formula, symmetry, system, theory, remark, ΔE_sub [eV]
beta-Si3N4, -, "Pd substitutional on Si (Pd_{Si}), 1/18 substitution", HSE06, -, 9.17
trigonal intermetallic Y3Pd2Cu, P-3m1, "Li substitutional on Pd (Li_{Pd}) (site 3 of 3), 1/12 substitution", r²SCAN, -, 1.84
tetragonal intermetallic Ti3Pd5, P4/mmm, "Ni substitutional on Ti (Ni_{Ti}) (next to 9 Pd and 5 Ti), 1/12 substitution", PET-OMat-S (machine-learned potential), -, 0.93
orthorhombic intermetallic Nb4Mo3Rh, Pmmm, "W substitutional on Nb (W_{Nb}) (next to 4 Mo and 4 Rh), 1/16 substitution", r²SCAN+SOC, doubtful: it includes the strain energy of another functional's geometry, 0.80
orthorhombic intermetallic AuCu3, Pmmm, "Pd substitutional on Au (Pd_{Au}), 1/8 substitution", PBEsol, -, -0.33
Mg2Zn3Se2Te3, Cm, "Cu substituting for Zn (site 1 of 3), 1 in 9", PBEsol+D3(BJ), doubtful: it includes the strain energy of another functional's geometry, 1.09
C54-TiSi2, -, "Ca substitutional on Ti (Ca_{Ti}), 1/12 substitution", MACE-MPA-0 (machine-learned potential), -, 2.97
rhombohedral intermetallic Ca2Rh3Pt, R-3m, "Mg substitutional on Ca (Mg_{Ca}), 1/8 substitution", HSE06, -, 0.72